DFT results

According to r²SCAN, Nb3Ta4Ti in No. 47 has a plasma frequency of 5.66 eV, a root-mean-square Fermi velocity of 4.10 ×10⁵ m/s, a ρ·λ of 6.90 ×10⁻¹⁶ Ω m², a minimum unscreened plasma frequency of 4.53 eV, a largest principal plasma frequency of 6.96 eV and a ρλ product along the best axis of 4.75 ×10⁻¹⁶ Ω m².
According to r²SCAN, CoYP in No. 194 has a plasma frequency of 4.32 eV, a root-mean-square Fermi velocity of 4.69 ×10⁵ m/s, a ρ·λ of 13.1 ×10⁻¹⁶ Ω m², a minimum unscreened plasma frequency of 1.82 eV, a largest principal plasma frequency of 5.13 eV and a ρλ product along the best axis of 9.42 ×10⁻¹⁶ Ω m².
According to r²SCAN, Ag3ZnGaAl in P21/m has a plasma frequency of 6.33 eV, a root-mean-square Fermi velocity of 9.59 ×10⁵ m/s, a ρ·λ of 12.6 ×10⁻¹⁶ Ω m², a minimum unscreened plasma frequency of 5.49 eV, a largest principal plasma frequency of 7.14 eV and a ρλ product along the best axis of 9.86 ×10⁻¹⁶ Ω m².
According to r2SCAN+rVV10, TiU3Rb3S8 in No. 166 has a plasma frequency of 1.01 eV, a root-mean-square Fermi velocity of 1.94 ×10⁵ m/s, a ρ·λ of 99.6 ×10⁻¹⁶ Ω m², a minimum unscreened plasma frequency of 0.26 eV, a largest principal plasma frequency of 1.22 eV and a ρλ product along the best axis of 69.1 ×10⁻¹⁶ Ω m².